Task: estimate the DFT-r2SCAN result for Na₃Tl₃CoO₈ (R3̄m).
Answer: energy of formation -1.16 eV/atom

Q: What does DFT-r2SCAN give for Hf₄Ru₃Rh (Pmmm)?
A: The energy of formation is -0.86 eV/atom.

Task: estimate the DFT-r2SCAN result for Ba₂Sr₂Pt (P4/mmm).
Answer: energy of formation -0.44 eV/atom

Q: What does r²SCAN+rVV10 give for Sn(BF₄)I (C2/m)?
A: The energy of formation is -2.37 eV/atom.

Q: What does r²SCAN+rVV10 give for In₆BP₄As₃ (R3m)?
A: The energy of formation is -0.17 eV/atom.

Task: estimate the DFT-r2SCAN result for V₃Ir₂Pt (P4/mmm).
Answer: energy of formation -0.58 eV/atom

Q: What does DFT-r2SCAN give for ThCrB₄ (Pbam)?
A: The energy of formation is -0.57 eV/atom.

Task: estimate the r²SCAN+rVV10 result for NaPaF6 (P42/m).
Answer: energy of formation -3.87 eV/atom

Task: estimate the DFT-r2SCAN result for BeSe2 (Pa-3).
Answer: energy of formation -0.34 eV/atom

Task: estimate the r²SCAN+rVV10 result for C₁₂H₁₄CuF₃O₂ (P1̄).
Answer: energy of formation -0.34 eV/atom

Q: What does r²SCAN+D4 give for Ba2LaAgF8 (I4/mmm)?
A: The energy of formation is -3.77 eV/atom.

Task: estimate the PBE0 result for AgIn2AsTe2 (I-4m2).
Answer: energy of formation -0.40 eV/atom

Task: estimate the OFR2 result for In₃AlAs₂Sb₂ (P3m1) (remark: doubtful: it includes the strain energy of another functional's geometry).
Answer: energy of formation -0.23 eV/atom

Task: estimate the r²SCANh result for InPaO3 (R3m) (no spin).
Answer: energy of formation -2.87 eV/atom

Q: What does DFT-r2SCAN give for SrCaAu₄Zn₂ (R3̄m)?
A: The energy of formation is -0.60 eV/atom.

Task: estimate the MACE-MPA-0 (machine-learned potential) result for Ba₂P (I4₁/amd).
Answer: energy of formation -0.80 eV/atom